Calculated properties

| Formula | Space group | Functional | Net moment [μB/formula unit] |
|---|---|---|---|
| Pt3Se4 | R-3m | optB86b-vdW | 0.00 |